Simulation summary

r2SCAN meta-GGA predicts that ZrRuSi (space group P-62m, no. 189) has a density ρ of 7.68 g/cc, a cohesive energy Ec of 6.54 eV per atom and a N(EF) of 0.425 per eV per atom.

r2SCAN meta-GGA predicts that Mn6FeZnSi2 (space group I4/m, no. 87) has an atomic volume of 12.3 Å³/atom.